| crystal | symmetry | method | volume of the conventional unit cell [Å³] | number of atoms in the cell |
|---|---|---|---|---|
| ordered Si1.5Sn0.5C | Cm, no. 8 | DFT-r2SCAN | 189.4 | 12 |